First-principles data

DFT-r2SCAN predicts that ZnRu₃V₂ (space group P4/mmm, No. 123) has an average interband contribution to Im(ε) in the 800–2500 nm range of 36. DFT-r2SCAN gives InGeSe (space group R-3m) a D_calc of 5.23 g/cm3, a decomposition energy (negative if stable) of 5 meV per atom and a cohesive energy of 3.38 eV atom⁻¹. DFT-HSE06 gives GeSeBr₂ (space group Pnna, No. 52) a computed energy gap of 2.98 eV. DFT-r2SCAN predicts that KRb₄F₅ (space group I4/m, No. 87) has an EFG Vzz (Rb) of 1.40 ×10²¹ V/m², an electric field gradient asymmetry η at the rubidium nucleus of 0.40, a modulus of the rubidium nuclear quadrupole coupling e²Qq/h of 4.52 MHz, a highest pure quadrupole resonance frequency of rubidium of 2.32 MHz, an EFG Vzz (K) of 0.98 ×10²¹ V/m² and an electric field gradient asymmetry η at the potassium nucleus of 0.00. r²SCAN+D3(BJ) gives Mo₂PtNbSe₈ (space group Pmm2, No. 25) a mean atomic volume of 21.0 Å^3/atom. DFT-r2SCAN gives VMo₃Se₈ (space group P-6m2, No. 187) a highest spin moment of any atom of 1.095 Bohr magnetons. rVV10 gives C₃Cl₃N₃ (space group C2/c, No. 15) (pressurized to 8 GPa) a CBM effective mass of 2.68 m_e. DFT-r2SCAN gives the (111) surface of Co2VSi (space group Fm-3m) (ending in half a plane of Si over Co) an E_surf of 2.73 J/m². DFT-r2SCAN gives Ga₂CuPd₄Mn (space group P4/mmm, No. 123) a net magnetization of 0.00 μB per atom. DFT-r2SCAN predicts that ScGeTaO6 (space group P42nm) has a Ta 5d electron count per atom (filled states) of 2.3, a tantalum 5d band centre (filled states only, valence band top at zero) of -4.08 eV, an O 2p electron count per atom (filled states) of 5.0 and an oxygen 2p band centre (filled states only, valence band top at zero) of -2.78 eV. r²SCAN+rVV10 gives AuYSe₂ (space group Pmn2₁, No. 31) (at a temperature of 300 K) a phonon frequency below which 50% of the heat is carried of 52 cm^-1 and a phonon frequency below which 90% of the heat is carried of 126 cm^-1. DFT-r2SCAN gives Zr3RhIrIn3 (space group P-6) a Tc assuming an effective Coulomb repulsion μ* of 0.10 of 0.00 K and a Tc assuming an effective Coulomb repulsion μ* of 0.16 of 0.00 K. DFT-r2SCAN gives PaP (space group Fm-3m) a density of states at the Fermi level with spin-orbit coupling of 0.96 per eV per atom. DFT-HSE06 predicts that Sb₄SeTe₅ (space group C2/m, No. 12) has a N(E) within ~0.2 eV of EF of 0.111 states/eV per atom. rev-vdW-DF2 predicts that LaTeCl (space group P6₃mc, No. 186) has a D_calc of 5.031 g/cm3, a mean nearest-neighbour (NN) spacing of 3.012 Å, a unit cell dimension a of 4.770 Å, a lattice parameter c of 10.12 Å and a La-site bond length averaged over the 6 nearest neighbours of 3.072 Å. DFT-r2SCAN predicts that GaInLaCa (space group F-43m, No. 216) has a mean net atomic charge of Ca from Bader analysis of 1.32 e, a mean net atomic charge of La from Bader analysis of 1.23 e, a mean net atomic charge of In from Bader analysis of -1.30 e and a mean net atomic charge of Ga from Bader analysis of -1.24 e.